Simulation summary

r2SCAN predicts that parkerite-type Ni3Bi2Se2 has a cell volume V (28 atoms) of 546.0 Å³ and a volume per atom of 19.50 Å³.
r2SCAN predicts that In2Zr2TiS6 (C2/m) has a conventional cell volume (Z = 2) of 512.8 Å³ and a volume per atom of 23.31 Å³.
PET-OMAD-S (machine-learned potential) predicts that Ni3Au2Cd3 (Pmmm) has a cell volume V (8 atoms) of 121.1 Å³ and a volume per atom of 15.14 Å³.
PBEsol gives molybdenum trioxide (MoO3) (Pbcn) a unit cell volume of 436.5 Å³ and a number of formula units Z of 8.
r2SCAN predicts that Mg3CuZn2CdSi2 (Amm2) has a volume of the conventional unit cell (Z = 2) of 308.7 Å³.
r2SCAN+rVV10 gives Ag4CuI4Br (P21) a cell volume V (20 atoms) of 636.4 Å³.
r2SCAN+rVV10 predicts that LaC2IO6 (C2/c) has a unit cell volume of 596.4 Å³ and a number of formula units Z of 4.
r2SCAN gives niobium pentoxide (Nb2O5) (C2) a cell volume V of 158.9 Å³ and a number of atoms in the cell of 14.
PET-OMat-S (machine-learned potential) gives In7PAs5Sb (R3m) a unit cell volume (hexagonal axes) of 1266 Å³ and a number of formula units Z of 3.
r2SCAN predicts that zinc arsenate (Zn3(AsO4)2) (P-3) has a unit cell volume of 168.2 Å³ and a number of formula units Z of 1.
MACE-MPA-0 (machine-learned potential) predicts that SrPbSn2O6 (P4/mmm) has a unit cell volume (Z = 1) of 138.9 Å³ and a volume per atom of 13.89 Å³.
MACE-MPA-0 (machine-learned potential) gives B2 ScPt (Pm-3m) a unit-cell volume of 35.79 Å³, a number of formula units Z of 1 and a volume per atom of 17.89 Å³.
r2SCAN gives Li2PdH2 (I4/mmm) a unit-cell volume (Z = 2) of 97.90 Å³.
r2SCAN predicts that Y4NiGe8 (Pmm2) has a unit cell volume (13 atoms) of 263.2 Å³.
PBEsol gives face-centered cubic sodium (remark: doubtful) a cell volume V (4 atoms) of 145.5 Å³.
PBEsol gives Pb4SO7 (R3) a conventional cell volume (hexagonal axes) of 496.5 Å³ and a number of formula units Z of 3.
PET-OMat-S+D3(BJ) (machine-learned potential) predicts that RbAuTeSe2 (C2/c) has a unit cell volume of 604.0 Å³ and a number of atoms in the cell of 20.
r2SCAN predicts that La3Sc (Pm-3m) has a cell volume V of 135.2 Å³, a number of formula units Z of 1 and a volume per atom of 33.79 Å³.
PBEsol gives Pt2In2B (Immm) a volume of the unit cell (Z = 2) of 164.6 Å³.
PBEsol predicts that Pt3Au (C2/c) has a volume of the unit cell of 246.8 Å³ and a number of formula units Z of 4.
r2SCAN gives PtSn4 (Ccce) a volume of the conventional unit cell (Z = 4) of 476.2 Å³ and a volume per atom of 23.81 Å³.
r2SCAN+rVV10 predicts that BeWN2 (P63mc) has a unit-cell volume (8 atoms) of 70.56 Å³ and a volume per atom of 8.820 Å³.
PBEsol predicts that Cs2GeCS (P-6m2) has a unit cell volume (Z = 1) of 131.8 Å³.
r2SCAN gives Ti4Ru5Sb2 (P-3m1) a volume of the unit cell (Z = 1) of 176.4 Å³.
r2SCAN gives SrCF (C2/m) a conventional cell volume of 212.3 Å³, a number of formula units Z of 4 and a volume per atom of 17.69 Å³.
r2SCAN+rVV10 predicts that Na2Pd5AlI2Br2 (I4/mmm) has a cell volume of 546.0 Å³, a number of atoms in the cell of 24 and a volume per atom of 22.75 Å³.
r2SCAN gives Ac(SO4)F (C2/m) a volume of the conventional unit cell of 476.6 Å³, a number of atoms in the cell of 28 and a volume per atom of 17.02 Å³.
HSE06 gives wurtzite aluminum nitride (P63mc) a unit cell volume (4 atoms) of 41.46 Å³.
PET-OMat-S (machine-learned potential) predicts that PZT 50/50 (Pb2ZrTiO6) (Pmm2) has a conventional cell volume (10 atoms) of 143.5 Å³.
PBE predicts that Mg4S2SeTe (P3m1) has a volume of the conventional unit cell (8 atoms) of 212.6 Å³.
r2SCAN gives HoAgHgZn (F-43m) a volume of the unit cell of 319.5 Å³, a number of atoms in the cell of 16 and a volume per atom of 19.97 Å³.
HSE06 predicts that DyPSe4 (P-1) has a unit-cell volume of 373.1 Å³ and a number of formula units Z of 2.